{"formula": "AlBaGaTe4", "sg": "P4/nbm, No. 125", "case": "H_{i} center, in the growth that favours it most", "xc": "r2SCAN+rVV10 with HSE06 band edges", "defect formation energy at mid-gap [eV]": 1.71}
{"formula": "In2O9Sc4", "sg": "P-3c1, No. 165", "case": "Sc_{In} center, in the growth that favours it most", "xc": "r2SCAN with HSE06 band edges", "remark": "further charges may be stable", "defect formation energy at mid-gap [eV]": -0.07}